Computed values

Q: What does r2SCAN+rVV10 give for HfBeTe (Cmcm)?
A: The unit cell volume (Z = 4) is 240.0 Å³.

Task: estimate the PET-OMat-S (machine-learned potential) result for Cr2C (Fddd).
Answer: volume of the unit cell 428.3 Å³ and number of formula units Z 16

Q: What does GFN1-xTB (tight binding) give for W4TiSe10 (P-3m1)?
A: The volume of the conventional unit cell is 269.7 Å³, the number of formula units Z is 1 and the volume per atom is 17.98 Å³.

Task: estimate the PET-OMAD-S (machine-learned potential) result for Sn6SiC (P3m1).
Answer: conventional cell volume (Z = 1) 220.7 Å³

Task: estimate the MACE-MPA-0+D3(BJ) (machine-learned potential) result for Sn5GeAs6 (Cm).
Answer: unit cell volume (24 atoms) 650.0 Å³

Task: estimate the r2SCAN+U result for CrBiCa2O6 (P21/m).
Answer: unit cell volume (Z = 2) 244.8 Å³ and volume per atom 12.24 Å³

Q: What does DFT (r2SCAN) give for BeMgH4 (Pnma)?
A: The volume of the conventional unit cell is 235.9 Å³ and the number of formula units Z is 4.

Task: estimate the MS1 result for Mg2BaS3 (Immm).
Answer: cell volume V (Z = 2) 279.5 Å³ and volume per atom 23.29 Å³

Q: What does PET-OMat-S (machine-learned potential) give for NbNiSi (F-43m)?
A: The cell volume is 182.6 Å³ and the number of formula units Z is 4.

Task: estimate the DFT (r2SCAN) result for Zr3PbSr2F18 (Immm).
Answer: conventional cell volume 1055 Å³ and number of formula units Z 2

Task: estimate the DFT (r2SCAN) result for Al3ScO6 (Cm).
Answer: volume of the unit cell (Z = 2) 192.8 Å³

Q: What does DFT (r2SCAN) give for PdIn2Sn2 (I41/amd)?
A: The unit cell volume (20 atoms) is 492.4 Å³.

Task: estimate the DFT (r2SCAN) result for Sc6Ca13F43 (R3).
Answer: unit cell volume (hexagonal axes, Z = 3) 2210 Å³

Task: estimate the DFT-PBEsol result for B5P4Sb (Imm2).
Answer: cell volume (20 atoms) 252.3 Å³

Q: What does r2SCAN+rVV10 give for InAsSe3 (Cmc21)?
A: The unit cell volume (20 atoms) is 493.8 Å³.

Q: What does DFT (r2SCAN) give for Pd6SiSb (P4/mmm)?
A: The cell volume V is 122.1 Å³ and the number of atoms in the cell is 8.

Q: What does DFT-PBEsol give for Pt?
A: The volume of the unit cell is 60.09 Å³ and the number of atoms in the cell is 4.

Task: estimate the r2SCAN+rVV10 result for Ag2In4Ni2Bi3Sb (C2).
Answer: unit cell volume (24 atoms) 526.9 Å³ and volume per atom 21.95 Å³

Q: What does hybrid DFT (HSE06) give for CaO3 (Aea2)?
A: The unit-cell volume (16 atoms) is 195.7 Å³.

Q: What does DFT-PBEsol give for In3Co2Ni6Pd (P3m1)?
A: The cell volume (12 atoms) is 155.4 Å³.

Q: What does PBEsol0 give for Ga2CoSe4 (I-42m)?
A: The cell volume (14 atoms) is 324.2 Å³ and the volume per atom is 23.16 Å³.

Task: estimate the CHGNet 0.3.0 (machine-learned potential) result for RhCo (R-3m).
Answer: cell volume V (hexagonal axes, Z = 3) 76.29 Å³ and volume per atom 12.72 Å³

Q: What does BEEF-vdW give for Pt4Se3S5 (Pm) (remark: doubtful: it relaxed to a cell whose proportions differ from the given one's by over 8%)?
A: The unit cell volume is 275.4 Å³, the number of atoms in the cell is 12 and the volume per atom is 22.95 Å³.

Task: estimate the DFT-PBEsol result for Mg2GeHfO6 (R3).
Answer: cell volume V (hexagonal axes) 316.7 Å³ and number of formula units Z 3